{"compound": "C2H9N4NaO3S", "space_group": "P-1", "method": "DFT-HSE06", "electronic permittivity": 2.49, "refractive index": 1.58, "birefringence": 0.194, "reflectance below the gap": 0.050, "electronic polarisability [Å³ per formula unit]": 15.3}
{"compound": "Cu3TaSe4", "space_group": "I-42m", "method": "DFT-r2SCAN", "electronic permittivity": 12.53}
{"compound": "LiMoP2O7", "space_group": "P2_1", "method": "DFT-HSE06", "electronic permittivity": 2.77, "refractive index": 1.66, "birefringence": 0.047, "reflectance below the gap": 0.062, "electronic polarisability [Å³ per formula unit]": 12.3}
{"compound": "K2AlF5·H2O", "space_group": "Cmcm", "method": "DFT-r2SCAN", "electronic permittivity": 1.96, "ionic permittivity": 3.96, "refractive index": 1.40, "birefringence": 0.012, "reflectance below the gap": 0.028, "electronic polarisability [Å³ per formula unit]": 7.83}
{"compound": "CoInTeO6", "space_group": "P312", "method": "r²SCAN+U", "electronic permittivity": 4.72, "ionic permittivity": 5.96, "refractive index": 2.17, "birefringence": 0.238, "reflectance below the gap": 0.137, "electronic polarisability [Å³ per formula unit]": 13.1}
{"compound": "MnGeS4", "space_group": "C2/m", "method": "r²SCAN+rVV10 and PBEsol+U", "electronic permittivity": 13.6, "ionic permittivity": 7.37, "refractive index": 3.68, "birefringence": 1.243, "reflectance below the gap": 0.328, "electronic polarisability [Å³ per formula unit]": 22.1}
{"compound": "NbS3-I", "space_group": "P-1", "method": "r²SCAN and r²SCAN+rVV10", "electronic permittivity": 9.47, "ionic permittivity": 0.92, "refractive index": 3.08, "birefringence": 0.971, "reflectance below the gap": 0.260, "electronic polarisability [Å³ per formula unit]": 13.6}
{"compound": "AgSnSeF", "space_group": "P4/nmm", "method": "DFT-HSE06", "electronic permittivity": 9.42, "refractive index": 3.07, "birefringence": 0.609, "reflectance below the gap": 0.259, "electronic polarisability [Å³ per formula unit]": 13.7}
{"compound": "Ag2MgSiTe4", "space_group": "I-4", "method": "r²SCANh", "electronic permittivity": 7.23, "lowest optical vibration at Γ [cm⁻¹]": 28, "highest vibration at Γ, with the longitudinal shift [cm⁻¹]": 355}
{"compound": "C12H12Br2CdN2O2", "space_group": "P-1", "method": "DFT-HSE06", "electronic permittivity": 3.24, "refractive index": 1.80, "birefringence": 0.316, "reflectance below the gap": 0.082, "electronic polarisability [Å³ per formula unit]": 32.0}
{"compound": "KSn4(PO4)3", "space_group": "R3c", "method": "DFT-HSE06", "electronic permittivity": 3.19, "refractive index": 1.79, "birefringence": 0.011, "reflectance below the gap": 0.080, "electronic polarisability [Å³ per formula unit]": 34.6}
{"compound": "RbMg(CO3)F", "space_group": "P-62m", "method": "DFT-r2SCAN", "electronic permittivity": 2.34, "ionic permittivity": 4.11, "refractive index": 1.53, "birefringence": 0.120, "reflectance below the gap": 0.044, "electronic polarisability [Å³ per formula unit]": 6.79}